DFT results

Within GGA-PBEsol, CoIn2 (P4/mmm) is found to have an elastic Debye temperature of 312.3 K.

ordered MgSe0.25Te0.75 (Cmmm) was studied in r²SCAN, where its elastic Debye temperature equals 314.2 K.

Within MACE-MPA-0 (machine-learned potential), TaRuCoPt (Pmmm) is found to have an elastic Debye temperature of 411.9 K.

Sr2SnTe3 (P-3m1) was studied in r²SCAN, where its elastic Debye temperature equals 209.8 K.

Within GGA-PBEsol, TiSi2C3 (P3m1) is found to have an elastic Debye temperature of 720.2 K.

AuMgCu2 (P4/mmm) was studied in GGA-PBEsol, where its elastic Debye temperature equals 289.2 K.

Within BEEF-vdW, BiAlO2S (P4mm) is found to have an elastic Debye temperature of 376.8 K.

TiInSn (Cmcm) was studied in GGA-PBEsol, where its elastic Debye temperature equals 312.7 K.